When BaCaZn (Cmcm, orthorhombic) is calculated with r2SCAN+rVV10, the cohesive energy is 2.18 eV/atom and the density is 3.52 g/cm³.
When AsSeBr (P2$_1$/m, monoclinic) is calculated with vdW-DF3-opt2, the energy of formation is -0.4 eV per atom.
When BaMn(PO$_4$)$_2$ (P-3, trigonal) is calculated with r2SCAN+U, the bulk over shear modulus is 1.28, the longitudinal sound speed is 5.60 km/s, the transverse sound speed is 3.47 km/s, the mean sound speed is 3.82 km/s, the Debye temperature is 488 K and the minimum lattice thermal conductivity is 1.3 W/(m K).
We ran r2SCAN meta-GGA on CoGe$_2$ (cobalt digermanide) (Cmce, orthorhombic) and found that its mean linear thermal expansion at 300 K is 12.7 ppm/K, its mean linear thermal expansion from 300 to 1000 K is 13.5 ppm/K, its fully quasi harmonic thermal expansion at 300 K is 13.6 ppm/K, its electrons part of thermal expansion is 0.2 ppm/K, its mean Gruneisen parameter at 300 K is 1.93 and its thermal pressure at 300 K is 5.3 MPa/K.
When WO$_3$ (tungsten trioxide) (P6$_3$22, hexagonal) is calculated with DFT (PBEsol) (remark: doubtful: two programs disagree under PBEsol), the median energy of the optical transitions is 3.775 eV.
When Y$_3$NbCo$_8$ (R3m, rhombohedral) is calculated with r2SCAN meta-GGA, the site moments (Nb) is -0.72 μB.
We ran r2SCAN meta-GGA on Sr$_2$PdSn$_6$ (P-3m1, trigonal) and found that its elastic constant (C11) is 73.8 GPa, its elastic constant (C12) is 37.2 GPa, its elastic constant (C13) is 34.0 GPa, its elastic constant (C33) is 91.9 GPa, its elastic constant (C44) is 22.1 GPa and its elastic constant (C14) is -3.4 GPa.
We ran r2SCAN meta-GGA on Li3AuGa2 (I41/amd) and found that its interband ε2 (0.5 eV) is 52, its interband ε2 (0.75 eV) is 51, its interband ε2 (1 eV) is 25, its interband ε2 (1.25 eV) is 13, its interband ε2 (1.5 eV) is 8.5 and its interband ε2 (2 eV) is 6.3.
We ran HSE06 hybrid DFT on Hg$_2$MnF$_8$ (C2/m, monoclinic) and found that its calculated least direct gap is 3.71 eV and its calculated band gap with spin-orbit coupling is 3.53 eV.
We ran r2SCAN meta-GGA on ScNi2Al2 (P4/nmm) and found that its plasma frequency is 4.40 eV, its rms Fermi velocity is 4.57 ×10⁵ m/s, its resistivity times mean free path is 11.8 ×10⁻¹⁶ Ω m², its lowest plasma frequency is 2.69 eV, its highest plasma frequency is 5.04 eV and its resistivity times mean free path along best axis is 8.92 ×10⁻¹⁶ Ω m².
When ordered Mg$_{0.5}$Cd$_{0.25}$Zn$_{0.25}$S (I-42m, tetragonal) is calculated with r2SCAN with HSE06 band edges, the p type limit above valence band is 0.24 eV and the n type limit below conduction band is -0.18 eV.
We ran r2SCAN with the gap of HSE06, with independent particles on Rh$_2$(SO$_4$)$_3$ (rhodium sulfate) (R-3, rhombohedral) and found that its film's extinction coefficient k at 193 nm is 0.94 and its film's refractive index n at 193 nm is 1.70.
When Sc$_4$PdAu$_2$Zn (R-3m, rhombohedral) is calculated with r2SCAN meta-GGA, the permittivity at 633 nm (ε1) is -2.8 and the permittivity at 633 nm (ε2) is 8.0.
We ran r2SCAN+rVV10 on Ba6IrO2 (C2/c) and found that its states at Fermi level with spin-orbit coupling is 0.46 per eV per atom.
We ran r2SCAN meta-GGA on Gd$_3$Pt$_2$Tl$_3$ (P-62m, hexagonal) and found that its sizes of spin moments (with spin-orbit coupling, Gd) is 7.05 μB.
When BaCu (P6$_3$/mmc, hexagonal) is calculated with r2SCAN+rVV10, the interband ε2 (0.5 eV) is 55, the interband ε2 (0.75 eV) is 32, the interband ε2 (1 eV) is 22, the interband ε2 (1.25 eV) is 18, the interband ε2 (1.5 eV) is 20 and the interband ε2 (2 eV) is 7.8.